At the r²SCAN + SOC level, p-type transport in LiSrAlF6 (LiSAF) (remark: The holes are so heavy that they may hop rather than move in bands, which the calculation assumes) shows a thermoelectric power (TEP) at 900 K with doping of 1e+18 per cubic centimetre of 970 μV/K, a thermoelectric power (TEP) at 900 K with doping of 1e+19 per cubic centimetre of 772 μV/K, a thermoelectric power (TEP) at 900 K with doping of 1e+20 per cubic centimetre of 574 μV/K and a thermoelectric power (TEP) at 900 K with doping of 1e+21 per cubic centimetre of 375 μV/K.

According to r²SCAN, SrFeCuAs2 (Cccm) has a volumetric mass density of 5.96 g/cm³, an energy relative to the most stable decomposition products of -18 meV atom⁻¹, an E_coh per atom of 3.86 eV atom⁻¹ and a DOS at the Fermi level of 0.11 per eV per atom.

According to r²SCAN, the gold silicide Au4Si (I-42m) (uniaxial strain ε = -4.5% along [110]) has an electronic density of states near the Fermi level (within about 0.2 eV) of 0.113 states/eV per atom and an applied uniaxial stress (σ > 0 for tension) of -2.519 GPa.

According to GGA-PBEsol, Mg3PdAl3Ge2 (P-62m) has an atomic volume of 17.5 Å³/atom.

According to r²SCAN+rVV10, C30H22Co2N4O10 (P-1) has a Co-site Vzz of -8.94 ×10²¹ V/m², a ηQ(Co) of 0.79, an absolute value of the nuclear quadrupole coupling constant of cobalt of 90.8 MHz and a highest ν_NQR(Co) of 18.1 MHz.

According to r²SCAN with HSE06 band edges, the Ho_Ca defect in Sr6CaHf(BO3)6 (R-3) (optimal growth conditions for forming the defect) has a formation energy for EF in the middle of the band gap of -0.61 eV.

At the r²SCAN level, the lithium bismuth gallium oxide Li4BiGaO6 (C2) shows an electron mass parallel to the b-axis of 0.57 m_e, an effective electron mass at 7° to the a* axis of 0.58 m_e and an electron effective mass along a direction 7° from [001] of 0.82 m_e.

According to HSE06 + SOC, the Sr-Sn compound Sr5Sn3 (I4/mcm) has an undoped Seebeck coefficient at 600 K in the density-of-states scattering model of -10 μV/K and an undoped Seebeck coefficient at 900 K in the density-of-states scattering model of -21 μV/K.

At the r²SCAN level, the Mg-Au compound Mg3Au (Pm-3n) shows a volumetric mass density of 5.86 g/cm³, an E_coh per atom of 2.44 eV atom⁻¹ and a DOS at the Fermi level of 0.44 per eV per atom.

At the r²SCAN level, Ni5Cu2Al (Pbam) shows an unscreened plasma frequency of 4.14 eV, a vF,rms of 3.31 ×10⁵ m/s, a λ × ρ0 of 11.2 ×10⁻¹⁶ Ω m², a min. plasma freq. of 3.80 eV, a max. plasma freq. of 4.38 eV and a ρλ product along the best axis of 9.58 ×10⁻¹⁶ Ω m².

According to r²SCAN+rVV10, C28H34 (P-1) has a first-order pressure coefficient of the electronic gap of -45.2 meV/GPa, a calculated hydrostatic deformation potential of the gap (dE_g/dlnV) of 0.47 eV, a calculated volume deformation potential of the minimum direct band gap of 0.29 eV and a hydrostatic bulk modulus of 10.4 GPa.

According to r²SCAN+rVV10, ordered Hg0.625Cd0.375 (C2/m) has a formation energy per atom of 0.01 eV atom⁻¹.

At the r²SCAN level, the calcium tantalum vanadium nitride Ca3Ta3VN8 (R-3m) shows an interband imaginary permittivity ε″ at 3 eV of 7.2 and an interband imaginary permittivity ε″ at 5 eV of 4.9.

At the r²SCAN level, the (010) face of Fe-Al compound Fe7Al12 (P-1) (top layer Al, then FeAl and, on the other side, top layer Al, then Fe, Al, Al and Fe) shows an avg. surface energy γs of 1.80 J m⁻² and an average isotropic surface stress (positive = tensile) of 1.7 N/m.

According to r²SCAN, the indium titanium nitride In2Ti5N3 (R-3m) has a dNN(Ti–N) of 2.06 Å and a dNN(In–Ti) of 2.98 Å.

According to HSE, rhombohedral Sb (+3% biaxial strain in (10-10), no Poisson relaxation) has an electronic density of states near the Fermi level (within about 0.2 eV) of 0.046 states/eV per atom, a strain-induced change in total energy of 14.13 meV atom⁻¹ and a half-trace of the in-plane stress tensor (compression negative) of 2.270 GPa.

According to r²SCAN, CsAu3Si (C2/m) has an unscreened Drude plasma energy of 3.14 eV, a lowest principal unscreened plasma frequency of 1.57 eV, a solar absorptance at zero transmittance of 58 %, a T_lum (film thickness 10 nm) of 42 %, a spectral width of the indefinite-permittivity range of 0.00 eV and an average interband ε₂ between 800 and 2500 nm of 12.

At the r²SCAN level, the Mg-Ag-Zn compound Mg3AgZn (Cmcm) shows an elastic constant C11 of 112 GPa, an elastic constant C12 of 51.1 GPa, an elastic constant C13 of 10.0 GPa, an elastic constant C22 of 57.6 GPa, an elastic constant C23 of 50.1 GPa and an elastic constant C33 of 110 GPa.

At the r²SCAN level, ZnGaAsS (R3m) ((0001) biaxial strain, ε = +0.8%) shows a calculated electronic band gap of 1.47 eV.

At the r²SCAN level, the La-Ti-Fe compound LaTi2Fe9 (R-3m) shows a La-site Vzz of -10.1 ×10²¹ V/m², a ηQ(La) of 0.00, an absolute value of the nuclear quadrupole coupling constant of lanthanum of 50.2 MHz, a highest ν_NQR(La) of 10.8 MHz, a Ti-site Vzz of -0.29 ×10²¹ V/m² and a ηQ(Ti) of 0.00.

According to r²SCAN+rVV10, Fd-3m TiW(111) [bcc (111)] on P-3m1 CaZn2P2(0001) (remark: this method failed a lab check: work of separation) has a work of separation (WoS) of 2.90 J m⁻².

According to r²SCAN, the Nb-Pt-Ga compound NbPt12Ga3 (P4/mmm) has a Nb-site Vzz of 1.13 ×10²¹ V/m², a ηQ(Nb) of 0.00, an absolute value of the nuclear quadrupole coupling constant of niobium of 8.74 MHz and a highest ν_NQR(Nb) of 1.46 MHz.

At the TPSS level, ordered Zr0.5Ti0.5S2 (P2/m) (+3% biaxial strain in (100), no Poisson relaxation) shows a calculated electronic band gap of 0.60 eV.

According to r²SCAN+rVV10, the rubidium lanthanum vanadium sulfide RbLaVS4 (P-1) has a hull distance of 62 meV atom⁻¹, an E_coh per atom of 4.88 eV atom⁻¹ and a volumetric mass density of 3.52 g/cm³.

According to r²SCAN with HSE06 band edges, the Se_P defect in zinc tin phosphide ZnSnP14 (Pnma) (8d site (0.14, 0.05, 0.12), growth conditions most favorable to the defect) has an E_f(q = +1, EF = E_VBM) of 0.01 eV, an E_f(q = 0, EF = E_VBM) of 1.34 eV and an E_f(q = -1, EF = E_VBM) of 2.72 eV.

According to r²SCAN, the Lu-Pt-Al compound LuPtAl (Pnma) has an unscreened plasma frequency of 3.91 eV, a vF,rms of 5.33 ×10⁵ m/s, a λ × ρ0 of 18.5 ×10⁻¹⁶ Ω m², a min. plasma freq. of 3.17 eV, a max. plasma freq. of 4.26 eV and a ρλ product along the best axis of 15.8 ×10⁻¹⁶ Ω m².

At the r²SCAN+rVV10 level, Cs3GdP2S8 (P2_1) shows a S 3p orbital occupancy per atom of 4.7 and a centroid of the occupied S 3p PDOS (E_VBM = 0) of -2.18 eV.

At the r²SCAN with HSE06 band edges level, the V_Zn defect in AgZnPO4 (P2_1) (2a site at x = 0.48, y = 0.69, z = 0.17, in equilibrium with the competing phases the host would decompose into) (remark: further charges may be stable) shows an E_f(q = -1, EF = E_VBM) of 3.12 eV and an E_f(q = -2, EF = E_VBM) of 5.57 eV.

According to r²SCAN, the Sc-Au compound Sc2Au (P-62m) has a formation energy per atom of -0.65 eV atom⁻¹.

According to r²SCAN+rVV10, the (11-1) surface of AgAlTeSe (Cc) (ending in Ag over Se, from the bulk band edges) has a surface IP of 5.47 eV.

At the r²SCAN level, LaMg5In7 (Imm2) shows a spectral width of the indefinite-permittivity range of 0.00 eV and an average interband ε₂ between 800 and 2500 nm of 68.

According to r²SCAN, the V-Pd-Ag compound VPd2Ag (P4/mmm) has a shear modulus of 52.1 GPa, an elastic modulus (E) of 140 GPa, a Poisson ratio of 0.34, a volumetric mass density of 10.1 g/cm³, a hydrostatic bulk modulus of 145 GPa and a universal anisotropy index (5G_V/GR + KV/KR − 6) of 1.4.